Calculated properties

Calculations on Pd5Se (space group C2/m) with DFT (r2SCAN) yield an elastic constant (C44) of 49.7 GPa, an elastic constant (C55) of 39.6 GPa, an elastic constant (C66) of 24.3 GPa, an elastic constant (C15) of 23.2 GPa, an elastic constant (C25) of -0.9 GPa and an elastic constant (C35) of -26.6 GPa.

With r2SCAN+rVV10, we obtain for F5N2Sb (space group Immm, #71) an elastic constant (C11) of 159 GPa, an elastic constant (C12) of 6.4 GPa, an elastic constant (C13) of 4.9 GPa, an elastic constant (C22) of 14.5 GPa, an elastic constant (C23) of 3.4 GPa and an elastic constant (C33) of 18.5 GPa.

With DFT (r2SCAN), we obtain for antiperovskite Cu3NPd an elastic constant (C11) of 302 GPa, an elastic constant (C12) of 121 GPa and an elastic constant (C44) of 53.2 GPa.

Calculations on NiPtSb2Sc2 (space group Pm, #6) with DFT (r2SCAN) yield an elastic constant (C46) of 4.0 GPa.

With DFT (r2SCAN), we obtain for LaYW2C3 (space group Cm) an elastic constant (C11) of 278 GPa, an elastic constant (C12) of 113 GPa, an elastic constant (C13) of 117 GPa, an elastic constant (C22) of 243 GPa, an elastic constant (C23) of 71.9 GPa and an elastic constant (C33) of 339 GPa.

With DFT (r2SCAN), we obtain for Ba3Hf2O5S2 (space group I4/mmm, #139) an elastic constant (C11) of 229 GPa, an elastic constant (C12) of 89.1 GPa, an elastic constant (C13) of 34.4 GPa, an elastic constant (C33) of 146 GPa, an elastic constant (C44) of 41.4 GPa and an elastic constant (C66) of 103 GPa.

With r2SCAN+U, we obtain for F10MnSr4 (space group I4/m, #87) an elastic constant (C11) of 134 GPa, an elastic constant (C12) of 55.6 GPa, an elastic constant (C13) of 51.3 GPa, an elastic constant (C33) of 141 GPa, an elastic constant (C44) of 19.2 GPa and an elastic constant (C66) of 31.9 GPa.

Calculations on C24H19NO5S (space group P1, #1) with r2SCAN+rVV10 yield an elastic constant (C45) of 3.0 GPa, an elastic constant (C46) of -1.7 GPa and an elastic constant (C56) of -2.8 GPa.